amorphous In–Ge–Te–Se (11 at.% In, 44 at.% Ge, 19 at.% Te and 26 at.% Se) | r²SCAN+rVV10 (remark: a learned potential made the glass) | density ρ 5.373 g/cm3 | Young's modulus of elasticity 36.134 GPa | average coordination number 3.299 | average nearest-neighbor bond length 2.627 Å | ΔE_form -0.103 eV per atom
Mg2NiO3 (Immm, no. 71), T = 600 K | r²SCAN+U | lattice thermal conductivity along the a axis 16 W/m-K | κL along b 14 W/m-K | phonon thermal conductivity parallel to c 13 W/m-K
Ni2PdGa3 (P4/mmm) | r²SCAN | density of states at the Fermi energy 0.39 per eV per atom
In2Ga3Sb5 (Imm2) | r²SCAN | lowest zone-centre optic mode frequency (negative when imaginary) 38.29 cm-1 | κl,avg (300 K) 11.89 W/m-K | κl,avg (300 K, no isotope scattering) 12.00 W/m-K
Au2Pd3Zr (Cmmm, no. 65) | GGA-PBEsol | average DOS within approximately ±0.2 eV of the Fermi level 0.358 states/eV per atom | shear modulus (VRH average) 71.53 GPa | VRH-averaged elastic modulus E 190.2 GPa | Poisson's ratio (Hill) 0.330 | longitudinal acoustic velocity (polycrystalline average) 4.515 km s⁻¹ | speed of sound (shear waves, polycrystal) 2.276 km s⁻¹
BaPdSi2 (Cmcm) | r²SCAN | λ_dip (reflectance) 460 nm | reflectivity at the dip 34 %
CrO5Sr2 (C2/m, no. 12) | r²SCAN + SOC (remark: The undoped crystal's own electrons and holes change the coefficient by 10 μV/K or more up to 10¹⁹ per cm³ at 900 K, and the second set's often at heavier doping and lower temperature too. Those values hang on the gap, and on giving electrons and holes the same relaxation time. r2SCAN usually makes a gap too narrow. HSE06 gives these bands a gap of 2.13 eV) | intrinsic σ/τ along the most conductive axis at 600 K 0.0012 ×10¹⁸ per Ω m s | intrinsic σ/τ along the most conductive axis at 900 K 0.063 ×10¹⁸ per Ω m s | undoped σ/τ along the second-best conducting axis at 600 K 0.00014 ×10¹⁸ per Ω m s | undoped σ/τ along the second-best conducting axis at 900 K 0.0052 ×10¹⁸ per Ω m s | relaxation-time-normalized conductivity at 600 K (undoped, third-highest principal value) 4e-05 ×10¹⁸ per Ω m s | relaxation-time-normalized conductivity at 900 K (undoped, third-highest principal value) 0.0014 ×10¹⁸ per Ω m s
I-42m Cu2ZnGeS4(001) covered by Im-3m Ta(100) | r²SCAN+rVV10 (remark: this method failed a lab check: work of separation) | separation work 3.50 J m-2
Ag5Br2Cl4 (R-3m, no. 166) | r²SCAN | spectral width of the transparent region above the lowest plasmon frequency 2.74 eV | bandwidth of hyperbolic dispersion 0.11 eV | chroma C* 6 | lightness index L* 36 | a* -2 | CIELAB yellow-blue coordinate b* -5
RuAuSb6 (C2/m) | r²SCAN+rVV10 | unscreened plasma frequency 2.20 eV | r.m.s. Fermi speed 3.27 ×10⁵ m/s | resistivity–mean free path product (ρλ) 36.2 ×10⁻¹⁶ Ω m² | ħω_p,min 1.87 eV | ħω_p (max) 2.40 eV | ρλ along the most favorable axis 31.3 ×10⁻¹⁶ Ω m²
monoclinic HfO2 (P21/c), Ca on Hf's site next to La on Hf's site | PBE0 (remark: the host may rearrange around Ca_Hf–La_Hf(-1)) | transition level (3−/1−) above Ev 2.18 eV
HgCdIn4Se8 (F-43m), start: r²SCAN | GW (G0W0@r²SCAN) | calculated bandgap energy 0.7 eV
KLiS4U2 (Cmcm, no. 63) | r²SCAN | distance to the convex hull 9 meV/atom | cohesive energy (E_coh) 4.93 eV per atom | density ρ 5.47 g/cm3 | formation energy with SOC -1.765 eV per atom
CrGeO6Ti (P42nm, no. 102) | HSE | clamped-ion dielectric permittivity ε(∞) 6.16 | index of refraction (n) 2.48 | birefringence Δn 0.057 | below-gap reflectance 0.181 | electronic polarizability volume 13.3 Å³ per formula unit
InNTi2 MAX phase | HSE12s | average DOS within approximately ±0.4 eV of the Fermi level 0.369 states/eV per atom
monoclinic As2Zn, H interstitial | HSE | transition level (1−/1+) above Ev 0.67 eV | transition level (1−/1+) below Ec 0.24 eV